Calculated properties

According to r2SCAN+rVV10 with HSE06 band edges, the HfSiO4(110) (I41/amd)/NiF2(100) (P42/mnm) interface has a valence band discontinuity ΔEv (positive if higher in HfSiO4) of 0.16 eV and a conduction band discontinuity ΔEc (positive if higher in HfSiO4) of 1.46 eV.

According to r2SCAN shifted to the HSE06 gap, SrAgGaF6 (P-31c) has a direct-transition absorption onset at α = 1 × 10⁴ cm⁻¹ of 5.35 eV, a computed offset of the absorption onset above the band gap of 0.77 eV, a direct-transition absorption onset at α = 10 × 10⁴ cm⁻¹ of 7.69 eV, an α at 589 nm (direct transitions only) of 0.00 per μm and an ideal solar conversion efficiency of a 0.5 micron thick PV cell without phonon-assisted absorption of 0.0 %.

According to r²SCAN, Sc4BS3 (Cmmm) has a D(EF) of 0.23 per eV per atom.

At the r²SCAN level, BaMg2Ga2N4 (Cm) shows a largest linear electro-optic coefficient of 3.77 pm/V, a max. electro-optic FOM (n³r) of 51.8 pm/V and a highest n³r normalized by the relative permittivity in the field direction of 3.18 pm/V.

According to r2SCAN shifted to the HSE06 gap, Mg3CrH8 (P212121) has a n (E ∥ a, λ = 589 nm) of 2.25, a nb(589 nm) of 2.30 and a real part of the refractive index for E ∥ c at 589 nm of 2.29.

According to r²SCAN, TiGeO4 (I-4m2) has a D_calc of 4.627 g/cm3, a mean nearest-neighbour (NN) spacing of 1.897 Å, an a-axis length of 3.709 Å, a unit-cell edge length c of 9.627 Å and an average of the 6 shortest interatomic distances from the Ge site of 1.894 Å.

At the r²SCAN level, Ta3Mo13 (Amm2) shows a 450 nm reflectance of 59 %, a 550 nm reflectance of 59 %, a 633 nm reflectance of 60 % and a 650 nm reflectance of 61 %.

At the HSE06 level, an yttrium atom occupying a tungsten lattice site (Y_W) in 2H-WS2 (P63/mmc) (remark: further charges may be stable) shows a transition level ε(1-/0) measured from the VBM of 0.09 eV and a transition level ε(1-/0) measured down from the CBM of 1.50 eV.

According to r2SCAN+U, Mg2MnIrO6 (R3) has a bulk resistivity times mean free path along the axis where the product is largest of 63.1 ×10⁻¹⁶ Ω m² and a current spin polarization of 100 %.

According to r²SCAN, Hf2Se3 (R-3) has a bulk modulus K of 74 GPa.

According to r²SCAN, CaMnB4 (Cmmm) has a bulk modulus K of 168 GPa.

According to HSE06 with spin–orbit coupling, conduction electrons in Cu2ZnSiSeS3 (Cm) has a maximum power factor divided by relaxation time at 300 K with a Seebeck coefficient magnitude of at least 100 μV/K of 1.9 ×10¹⁰ W/(m K² s) and a maximum power factor divided by relaxation time at 600 K with a Seebeck coefficient magnitude of at least 100 μV/K of 6.3 ×10¹⁰ W/(m K² s).

According to r²SCAN, LaPd3Ge2 (C2/m) has a plasma frequency of 2.68 eV, a vF,rms of 3.44 ×10⁵ m/s, a resistivity–mean free path product (ρλ) of 26.1 ×10⁻¹⁶ Ω m², a minimum plasma frequency of 2.32 eV, a largest principal value of ωp of 3.10 eV and a resistivity × MFP along the best axis of 20.4 ×10⁻¹⁶ Ω m².

At the r2SCAN+rVV10 shifted to the HSE06 gap level, K3Fe2Se4 (Pnma) shows a long-wavelength index of refraction of 2.20, an electronic dielectric constant of 4.85, a real refractive index (589 nm) of 2.42, a birefringence in the long-wavelength limit of 0.242, a Δn(589 nm) of 0.400 and a direct-transition absorption onset at α = 1 × 10⁴ cm⁻¹ of 2.53 eV.

At the r²SCAN level, Th2CH2 (P-3m1) shows a principal component of the electric field gradient at the thorium site of 3.10 ×10²¹ V/m², an asymmetry parameter η of the Th EFG tensor of 0.00, an unsigned quadrupole coupling constant (QCC) of Th of 233 MHz, a frequency of the uppermost Th NQR line of 69.9 MHz, a principal component of the electric field gradient at the carbon site of -0.31 ×10²¹ V/m² and an asymmetry parameter η of the C EFG tensor of 0.00.

At the r2SCAN shifted to the HSE06 gap level, SrCu(OH)4·H2O (P2/c) shows a long-wavelength index of refraction of 1.59, an electronic dielectric constant of 2.52, a real refractive index (589 nm) of 1.60, a birefringence in the long-wavelength limit of 0.053, a Δn(589 nm) of 0.060 and a constringence of 53.

According to HSE06, MgSc2HfO6 (R-3) has a mean atomic volume of 12.1 Å^3/atom.

According to r2SCAN+D3(BJ), CuAg7S4 (Cm) (remark: doubtful: the cell and its end members may not have kept one structure) has a ΔH_mix relative to Cu2S (C2/m) and Ag2S (C2/m) of -9.970 meV/atom.

According to r²SCAN, Sr2ScAsO6 (Fm-3m) has a principal component of the electric field gradient at the strontium site of 0.00 ×10²¹ V/m², a principal component of the electric field gradient at the scandium site of 0.00 ×10²¹ V/m², a principal component of the electric field gradient at the arsenic site of 0.00 ×10²¹ V/m², a principal component of the electric field gradient at the oxygen site of 9.62 ×10²¹ V/m², an asymmetry parameter η of the O EFG tensor of 0.00 and an unsigned quadrupole coupling constant (QCC) of O of 5.96 MHz.

At the r2SCAN with HSE06 band edges level, F on O's site in Ba4RhSbO8 (Cmmm) (site 4i at 0 0.16 0, in the growth that favours it most) (remark: further charges may be stable) shows a formation energy at the VBM for charge state +1 of -0.60 eV.

According to r2SCAN+DMFT at 600 K, paramagnetic, ZrTaN (P4/nmm) has a DMFT mass enhancement of 1.04, a DMFT electronic specific heat coefficient per formula unit of 3.6 mJ/(mol K²), an instantaneous on-site magnetic moment m_inst (DMFT) of 1.645 μB and a DMFT gap in the paramagnetic phase of 0.0 eV.

At the r²SCAN level, Y2Mg2Ge3 (C2/m) shows a shortest Ge–Ge bond length of 2.47 Å, a minimum Mg–Ge interatomic distance of 2.63 Å and a minimum Y–Ge interatomic distance of 2.87 Å.

According to GGA-PBEsol, SrMg2F6 (P-31m) has a mean atomic volume of 13.7 Å^3/atom.

At the HSEsol level, CsErHgSe3 (Cmcm) (remark: 4f levels left out) shows a computed Eg^dir of 2.29 eV and a computed Eg^SOC of 2.19 eV.

According to r²SCAN, CoInTaS3 (P21/m) has an unsigned quadrupole coupling constant (QCC) of In of 64.1 MHz, a frequency of the uppermost In NQR line of 9.85 MHz, a principal component of the electric field gradient at the tantalum site of -9.89 ×10²¹ V/m², an asymmetry parameter η of the Ta EFG tensor of 0.43, an unsigned quadrupole coupling constant (QCC) of Ta of 758 MHz and a frequency of the uppermost Ta NQR line of 159 MHz.

At the r²SCAN level, MnPtSi (P-6m2) shows a 400–700 nm absorption cross section per volume of a sphere in water in the small-particle limit of 14 μm²/μm³ and a 700–1350 nm absorption cross section per volume of a sphere in water in the small-particle limit of 7.7 μm²/μm³.

At the DD-r2SCANH level, a scandium atom occupying an indium lattice site (Sc_In) in InGaZnO4 (R3m) (on 1 of 4 sublattice sites) shows a computed largest eigenvalue gap in the neighborhood of the Fermi level of 4.048 eV and a computed E_gap (HOMO-LUMO) of 4.048 eV. In experiments on undoped InGaZnO4 (R-3m), the band gap is 3.5 eV (single crystal).

At the r2SCAN+U level, Sr2Ti2O5 (Cc) shows a me*[010] of 0.63 m0, a me* at 3° from c of 0.88 m0 and an electron effective mass m* along a direction tilted 3° from the reciprocal axis a* of 3.5 m0.

According to r2SCAN+U+rVV10, K2Ni(CO3)2·4H2O (P21/c) has a bulk modulus K of 32 GPa.

At the r2SCAN+rVV10 with HSE06 band edges level, interstitial H in Ag2HgSnTe3S (Cm) (in the growth that favours it most) shows a defect formation enthalpy with the Fermi energy at midgap of 1.03 eV.

At the PBEsol+SOC level, RbEuSe2 (R-3m) shows a density of electronic states g(E) within roughly 0.2 eV on either side of the Fermi level of 1.123 states/eV per atom, a max. atomic spin moment ms of 6.219 μB and a magnitude of the largest atomic orbital magnetic moment of 0.733 μB.

According to HSE06, RbC3O3N7 (Pca21) has a computed Eg^dir of 3.44 eV and a computed Eg^SOC of 3.44 eV.